DFT results

Within r²SCAN, Mn2Pt3Cu [Pmmm] is found to have a cell volume V (Z = 1) of 85.74 Å³.
NaKTe [F-43m] was studied in PBEsol, where its cell volume V (Z = 4) equals 458.9 Å³.
Li2ZnGe [F-43m] was studied in PBE0, where its cell volume V (Z = 4) equals 228.6 Å³.
Within PBEsol, Sc2CoPt3Ag2 [Fmmm] is found to have a cell volume V of 494.0 Å³, a number of atoms in the cell of 32 and a volume per atom of 15.44 Å³.
Within r²SCAN+rVV10, TcCCl7 [P-1] is found to have a cell volume V (Z = 2) of 426.2 Å³.
Zn3TlInSe6 [R3] was studied in PBEsol, where its cell volume V (hexagonal axes) equals 832.8 Å³ and its number of atoms in the cell equals 33.
Be2GeSiAs4 [I-4] was studied in r²SCAN, where its cell volume V equals 310.1 Å³ and its number of atoms in the cell equals 16.
Sn2GeTe3S2Se [P3m1] was studied in PBE+D3(BJ), where its cell volume V equals 223.9 Å³ and its number of formula units Z equals 1.
Within HSE06, orthorhombic LaCrO3 is found to have a cell volume V of 233.8 Å³ and a number of atoms in the cell of 20.
Within r²SCAN+U, Ni3Ge3V2O12 [C2/m] is found to have a cell volume V (Z = 4) of 831.2 Å³.
Au2GeS3 [Cc] was studied in HSE06, where its cell volume V equals 577.7 Å³ and its number of formula units Z equals 4.
BaCu2Se3 [P21/m] was studied in r²SCAN+rVV10, where its cell volume V (12 atoms) equals 276.7 Å³.
Ba2ZrTiO6 [Fm-3m] was studied in SevenNet-0 (machine-learned potential), where its cell volume V equals 567.6 Å³ and its number of formula units Z equals 4.
K2VCl6 [I4/mmm] was studied in r²SCAN+U+rVV10, where its cell volume V equals 446.0 Å³ and its number of formula units Z equals 2.
Within r²SCAN, KAlBi [P21/m] is found to have a cell volume V of 421.3 Å³ and a number of atoms in the cell of 12.
Within HSE06, SrCu2Al [R-3m] is found to have a cell volume V (hexagonal axes) of 260.6 Å³ and a number of atoms in the cell of 12.
C38H12F10N4 [P-1] was studied in r²SCAN+rVV10, where its cell volume V (Z = 1) equals 677.8 Å³.
Mg2CdAs2 [Ibca] was studied in r²SCAN, where its cell volume V equals 1942 Å³, its number of formula units Z equals 16 and its volume per atom equals 24.28 Å³.
Within r²SCAN, B11C3N10 [P-6m2] is found to have a cell volume V (Z = 2) of 454.6 Å³.
TiAuIn2 [P4/mmm] was studied in r²SCAN, where its cell volume V (4 atoms) equals 76.52 Å³ and its volume per atom equals 19.13 Å³.
Within N12, MnCo4Pd [P2/m] is found to have a cell volume V of 69.81 Å³ and a number of atoms in the cell of 6.
PdCd [P4/mmm] was studied in r²SCAN, where its cell volume V (Z = 1) equals 33.80 Å³ and its volume per atom equals 16.90 Å³.
Within r²SCAN+rVV10, La4AsP3 [Pm-3m] is found to have a cell volume V of 225.0 Å³, a number of formula units Z of 1 and a volume per atom of 28.13 Å³.
L21 ScNi2In was studied in PBEsol, where its cell volume V (16 atoms) equals 236.4 Å³.
Within PET-OMAD-S (machine-learned potential), Rb4Si2GeCS2 [Cm] is found to have a cell volume V of 544.5 Å³ and a number of atoms in the cell of 20.
DyZrGa6 [Fm-3m] was studied in r²SCAN, where its cell volume V (Z = 4) equals 574.7 Å³.
Within HSE06, Ta5Pd [P-1] is found to have a cell volume V (Z = 1) of 105.0 Å³.
AgGa4AlTe8 [P-42m] was studied in r²SCAN, where its cell volume V equals 441.5 Å³, its number of formula units Z equals 1 and its volume per atom equals 31.54 Å³.
Within Stillinger-Weber (force field), Zn2Hg3STe4 [Cm] is found to have a cell volume V (20 atoms) of 585.3 Å³.
Within r²SCAN+rVV10, TiTa2Se4 [C2/m] is found to have a cell volume V (14 atoms) of 275.4 Å³ and a volume per atom of 19.67 Å³.
AgGaTeSe [I212121] was studied in HSE06, where its cell volume V (16 atoms) equals 447.0 Å³.
Hf2TaNbGe2 [Immm] was studied in HSE06, where its cell volume V equals 218.9 Å³ and its number of formula units Z equals 2.